Calculated properties

Q: What does r2SCAN give for Ca2O8SrV2 in #148?
A: The volume is 13.1 Å³ per atom.

Task: estimate the r2SCAN+rVV10 result for RbAgBrCl in Cmcm.
Answer: volume 28.4 Å³ per atom

Q: What does r2SCAN+rVV10 give for Cm2GeCl2 in #164?
A: The volume is 27.5 Å³ per atom.

Q: What does AM05 give for AgPtRuTi in #47?
A: The volume is 14.7 Å³ per atom.